Computed values

[DFT (r2SCAN)] MoNb3O6 [R3]: unit-cell volume (hexagonal axes) = 339.3 Å³, number of atoms in the cell = 30
[SevenNet-l3i5 (machine-learned potential)] Au2BaGe [P6_3/mmc]: unit-cell volume (8 atoms) = 212.7 Å³